Calculated properties

When a R3m GeTe (11$\bar{2}$0)/Pnnm RuSb$_2$ (010) heterostructure is calculated with r2SCAN+rVV10 with HSE06 band edges, the conduction offset (film less substrate) is 0.58 eV.